r²SCAN gives ZrVMn4 (R3m) a site-projected magnetic moment of Zr of -0.29 μ_B and a site-projected magnetic moment of V of -2.23 μ_B.
r²SCAN predicts that Sc$_{6}$RhTe$_{2}$ (scandium rhodium telluride) (P$\bar{6}$2m, #189) has a site-projected magnetic moment of Rh of 0.06 μ_B.
r²SCAN predicts that the Nb-Co compound NbCo$_{8}$ (I4/mmm, #139) has a site-projected magnetic moment of Nb of -0.50 μ_B.
r²SCAN predicts that tetragonal C1 Co1 Ni1 Sc2 (P4/mmm, tetragonal) has a site-projected magnetic moment of Sc of -0.05 μ_B, a site-projected magnetic moment of Co of 1.05 μ_B and a site-projected magnetic moment of Ni of 0.60 μ_B.